Computed values

| Formula | Symmetry | Case | Theory | Remark | Result |
|---|---|---|---|---|---|
| Mg2ZnAs2 | P3m1 | at 300 K | r2SCAN meta-GGA | - | cutoff frequency for 50% of the phonon heat transport 57 cm^-1; cutoff frequency for 90% of the phonon heat transport 123 cm^-1 |
| monoclinic BiAsN | Cm | - | r²SCAN+rVV10 and r²SCAN | - | C11 58.0 GPa; C12 18.3 GPa; C13 4.0 GPa; C22 57.5 GPa; C23 5.7 GPa; C33 9.9 GPa |
| ABW-type CsAlSiO4 | - | - | r²SCAN shifted to the HSE06 gap | - | direct optical absorption onset E_onset at 1 μm⁻¹ 7.80 eV; calculated onset–gap separation (E_onset − E_gap) 1.41 eV; direct optical absorption onset E_onset at 10 μm⁻¹ 8.21 eV; linear absorption coefficient (direct transitions, 589 nm) 0.00 per μm; ideal PCE at 0.5 μm absorber thickness (direct transitions only) 0.0 % |
| trigonal KCrMo2O8 | P-3m1 | - | r²SCAN+U | - | hole effective mass mh* in the (001) plane 3.3 m0 |
| (100) orthorhombic AgBiSF2 surface | Cmcm | 5.7 Å film | HSE06 hybrid DFT | - | surface energy γ 0.30 J/m^2 |
| monoclinic SrNbF7 | P21/m | at 300 K | r2SCAN meta-GGA | - | third- to second-order force ratio F3/F2 in percent at classical thermal displacements 16; four-phonon percentage of the total scattering rate of heat-carrying phonons 24; coherence contribution to lattice thermal conductivity in percent 32 |
| tetragonal La4CoAu3 | P4/mmm | - | r2SCAN meta-GGA | - | mean Bader atomic volume of lanthanum 22.9 Å^3; mean Bader atomic volume of cobalt 24.4 Å^3; mean Bader atomic volume of gold 30.5 Å^3 |
| LaAg4In2 | I4/mmm | - | r2SCAN meta-GGA | - | lanthanum electric field gradient (Vzz) -3.70 ×10²¹ V/m²; EFG asymmetry parameter η at the La site 0.00; unsigned quadrupole coupling constant (QCC) of La 18.4 MHz; highest NQR transition frequency for La 3.95 MHz; silver electric field gradient (Vzz) 1.40 ×10²¹ V/m²; EFG asymmetry parameter η at the Ag site 0.00 |
| C14H8N2O6U | P-1 | - | HSE06 hybrid DFT | - | calculated bandgap in the monolayer limit 3.03 eV |
| monoclinic Cu3In2AlO6 | C2/m | - | r2SCAN meta-GGA | doubtful | average lattice thermal conductivity at room temperature 19.20 W m⁻¹ K⁻¹; κl,avg (300 K, no isotope scattering) 19.41 W m⁻¹ K⁻¹ |
| rhombohedral indium(III) nitride | R3m | - | r2SCAN meta-GGA | - | shear modulus 56 GPa; elastic modulus (E) 148 GPa |
| orthorhombic TmAgSe2 | P212121 | - | r2SCAN meta-GGA | - | mean Ag on-site force constant 38 N/m; mean Tm on-site force constant 108 N/m; mean Se on-site force constant 101 N/m |